Calculations on monoclinic Sn6S3Te2Se (#8) with r2SCAN meta-GGA yield a unit cell volume (24 atoms) of 684.6 Å³.
Calculations on orthorhombic Co2Fe3W4Si3 (#38) with r2SCAN meta-GGA yield a unit-cell volume (Z = 2) of 293.8 Å³.